## Nb5MoSb2 (P42/mcm)
DFT (r2SCAN) results
remark: the crystal is unstable
energy release (−ΔE) on reactive uptake of H$_2$: 0.48 eV per molecule